Calculated properties

With r2SCAN, we obtain for Ba2Au2Zn3 (C2/m) a ⟨q_Bader⟩(Ba) of 1.15 e, a ⟨q_Bader⟩(Au) of -1.11 e and a ⟨q_Bader⟩(Zn) of -0.03 e.

With MPB, on r²SCAN+rVV10 with the gap of HSE06, we obtain for monoclinic Pb₃TiO₅ (P2₁, no. 4) a minimum wavelength for anomalous GVD in a waveguide of 701 nm.